Calculated properties

Task: estimate the r2SCAN+rVV10 result for monoclinic C₁₂H₁₂Cl₂GaN (P2₁).
Answer: Ga 4p PDOS per atom integrated over occupied states 1.0, band center ε_4p − E_VBM of occupied Ga states -3.03 eV, C 2p PDOS per atom integrated over occupied states 2.9, band center ε_2p − E_VBM of occupied C states -4.59 eV, Cl 3p PDOS per atom integrated over occupied states 5.4 and band center ε_3p − E_VBM of occupied Cl states -2.19 eV

Q: What does HSE06 give for rhombohedral Sc₃InS₆ (R3)?
A: The high-frequency relative permittivity is 6.85, the index of refraction (n) is 2.62, the optical anisotropy Δn is 0.008, the R (below E_g) is 0.200 and the electronic polarizability is 33.9 Å³ per formula unit.

Task: estimate the r²SCAN result for tetragonal CuMg₆ZnO₈ (P4/mmm).
Answer: slope of ln(magnetic moment) vs. ln(volume) 0.28 and inverse volume compressibility 174 GPa

Q: What does PBEsol give for L12 TiIr₃ (Pm3̄m)?
A: The electronic density of states near the Fermi level (within about 0.4 eV) is 0.702 states/eV per atom.

Q: What does r²SCAN give for Sr2CaMg2 (P4/mbm)?
A: The B_0 is 20 GPa.

Q: What does PET-OMat-S (machine-learned potential) give for tetragonal WIrNi₂Ge₂ (P4mm)?
A: The Voigt–Reuss–Hill shear modulus is 60.23 GPa, the E_VRH is 164.7 GPa, the single-crystal elastic constant C11 is 245.7 GPa, the single-crystal elastic constant C12 is 184.9 GPa, the single-crystal elastic constant C13 is 173.2 GPa and the single-crystal elastic constant C33 is 320.6 GPa.

Task: estimate the r²SCAN result for monoclinic Sr₂PtTiO₆ (P2₁/c).
Answer: Sr phonon band center 132 cm⁻¹, Pt phonon band center 204 cm⁻¹, Ti phonon band center 303 cm⁻¹ and O phonon band center 413 cm⁻¹

Q: What does r²SCAN give for tetragonal Ti₃CoNi₂ (P4/mmm)?
A: The plasma energy ħω_p is 4.53 eV, the square root of the mean-square Fermi velocity is 3.51 ×10⁵ m/s, the resistivity–mean free path product (ρλ) is 8.93 ×10⁻¹⁶ Ω m², the lowest free-carrier plasma energy is 3.59 eV, the largest principal value of ω_p is 4.93 eV and the ρ_0λ along the best axis is 7.47 ×10⁻¹⁶ Ω m².

Task: estimate the PBEsol result for Ni2CuSe6 (C2/m) (-2% uniaxial strain along [010]).
Answer: largest Cu–ligand distance in the first coordination shell 2.535 Å and average transverse strain 0.785 %

Task: estimate the HSE06 result for orthorhombic Ta₃Ru (Cmcm).
Answer: calculated band gap 0.00 eV

Task: estimate the r²SCAN result for orthorhombic Mo₂Ni₃Si (Amm2).
Answer: plasma energy ħω_p 2.47 eV, square root of the mean-square Fermi velocity 1.98 ×10⁵ m/s, resistivity–mean free path product (ρλ) 17.2 ×10⁻¹⁶ Ω m², lowest free-carrier plasma energy 2.01 eV, largest principal value of ω_p 2.78 eV and ρ_0λ along the best axis 13.3 ×10⁻¹⁶ Ω m²

Task: estimate the r2SCAN+rVV10 result for the YH₂(111) [Fm3̄m]/Ni₃Ge(111) [Pm3̄m] interface.
Answer: separation work 2.46 J/m², closest atomic contact across the interface 1.62 Å and work function of YH₂ minus that of Ni₃Ge -2.22 eV